Computed values

Formula	Space group	Method	Remark	Result
iron(II) oxide (FeO)	P4₂/mmc, #131	PET-OMat-S (machine-learned potential)	not the ground state	volume of the unit cell (Z = 2) 51.11 Å³
WTaCSi	Pmm2, #25	PET-OMat-S (machine-learned potential)	-	unit cell volume (Z = 1) 55.02 Å³
Li₂MgCdBi₂	P4̄m2, #115	r2SCAN0	-	unit cell volume (6 atoms) 155.8 Å³
Ca₂SnSiP₄	I4̄, #82	r²SCAN	-	volume of the unit cell 385.8 Å³; number of formula units Z 2; volume per atom 24.11 Å³
ordered BaS₀.₅Te₀.₅	R3̄m, #166	PET-OMAD-S (machine-learned potential)	-	cell volume (hexagonal axes, 12 atoms) 438.3 Å³
InScGa₂Al₂N₆	Cm, #8	PET-OMat-S+D3(BJ) (machine-learned potential)	-	volume of the unit cell (24 atoms) 292.4 Å³; volume per atom 12.18 Å³
Mg₂CoRh₅B₂	P4/mbm, #127	r²SCAN	-	conventional cell volume 251.6 Å³; number of atoms in the cell 20; volume per atom 12.58 Å³
SnCSi₈	Cm, #8	PET-MAD-S 1.6 (machine-learned potential)	-	volume of the conventional unit cell 377.4 Å³; number of atoms in the cell 20
SrZrN₂	P4/mmm, #123	r²SCAN	-	cell volume V 67.60 Å³; number of atoms in the cell 4
LaScNi₂Sn₂	P3̄m1, #164	r²SCAN	-	unit cell volume (Z = 1) 125.6 Å³; volume per atom 20.94 Å³
Zr₂AgAl	P4/mmm, #123	WC	-	conventional cell volume 75.36 Å³; number of formula units Z 1
Be2SeS	P63mc	HSEsol	-	unit-cell volume 123.2 Å³; number of formula units Z 2; volume per atom 15.40 Å³
alpha′-Ag₃In	Pm3̄m, #221	PET-MAD-S 1.6 (machine-learned potential)	-	volume of the conventional unit cell 73.76 Å³; number of atoms in the cell 4; volume per atom 18.44 Å³
Fe2Au3Ge	P63/mmc	r²SCAN	-	unit cell volume 204.4 Å³; number of atoms in the cell 12
CaAg₄Zn₂	I4/mmm, #139	PBEsol	-	conventional cell volume 249.7 Å³; number of formula units Z 2
Nb2MoB6	P6/mmm	r²SCAN	-	volume of the unit cell 81.81 Å³; number of atoms in the cell 9
platinum monogermanide (PtGe)	P2₁3, #198	PBEsol	-	unit cell volume 128.5 Å³; number of atoms in the cell 8
MgCu₂Zn₃Si₂	P3m1, #156	r²SCAN	-	unit cell volume 121.3 Å³; number of formula units Z 1
CsAu₂Cd₂	I4/mmm, #139	r2SCAN+rVV10	-	unit-cell volume 270.0 Å³; number of atoms in the cell 10
Nb₄AlC₂As	P6̄m2, #187	BEEF-vdW	-	volume of the unit cell 116.8 Å³; number of atoms in the cell 8; volume per atom 14.60 Å³
SrRu₂Sn₂	I4/mmm, #139	r²SCAN	-	cell volume 229.3 Å³; number of formula units Z 2
ScGe	Pnma	PBE	-	unit cell volume 154.3 Å³; number of atoms in the cell 8; volume per atom 19.29 Å³
SrPbTi2O6	Amm2	SevenNet-l3i5+D3(BJ) (machine-learned potential)	-	unit-cell volume (Z = 2) 247.2 Å³
Sc₁₂Co₆Al	Im3̄, #204	r²SCAN	-	conventional cell volume (38 atoms) 719.3 Å³; volume per atom 18.93 Å³
PbBi₃O₇	C222₁, #20	r²SCAN	-	unit cell volume 673.2 Å³; number of atoms in the cell 44
CaZn2Si2	I4/mmm	HSE06	-	volume of the conventional unit cell 183.0 Å³; number of formula units Z 2
CrIr₂	Fmmm, #69	MS-B86bl	-	volume of the conventional unit cell (Z = 4) 157.2 Å³; volume per atom 13.10 Å³
BiGaTe₃	Cmc2₁, #36	r2SCAN+D3(BJ)	-	unit-cell volume (Z = 4) 695.7 Å³
YScO3	R3c	PBEsol	-	unit cell volume (hexagonal axes, 30 atoms) 378.7 Å³
La₂Pt₄CuSn₃	P4̄m2, #115	r²SCAN	-	unit cell volume 217.7 Å³; number of atoms in the cell 10
LaNaOSe	P4/nmm	HSE06	-	volume of the conventional unit cell 169.5 Å³; number of formula units Z 2
Sn₃SiSe₈	C2/m, #12	PBEsol	-	unit cell volume 586.1 Å³; number of formula units Z 2